DFT results

[MACE-MPA-0 (machine-learned potential)] NbTa5W3 (No. 44): shear sound speed (polycrystalline) = 2.108 km/s, θ_D from elastic constants = 272.7 K
[PET-OMAD-S (machine-learned potential)] Pt9Ag2Au4 (No. 2): shear sound speed (polycrystalline) = 1.551 km/s, θ_D from elastic constants = 209.0 K
[r2SCAN] HfSn2GeO8 (No. 65): shear sound speed (polycrystalline) = 3.821 km/s, θ_D from elastic constants = 562.2 K
[PBEsol] Lu2S3O (No. 8): shear sound speed (polycrystalline) = 2.231 km/s, θ_D from elastic constants = 277.8 K
[SevenNet-0 (machine-learned potential)] Ca4Sn2SeS7 (No. 6): shear sound speed (polycrystalline) = 2.502 km/s, θ_D from elastic constants = 289.3 K
[SevenNet-0 (machine-learned potential)] La4Sn3PbO4 (No. 107): shear sound speed (polycrystalline) = 1.493 km/s, θ_D from elastic constants = 173.7 K
[PBEsol] Ir4YBiO12 (No. 12) (remark: doubtful): shear sound speed (polycrystalline) = 2.391 km/s, θ_D from elastic constants = 345.2 K
[PBEsol] NiAs-type ZrTe (No. 194): shear sound speed (polycrystalline) = 2.902 km/s, θ_D from elastic constants = 336.1 K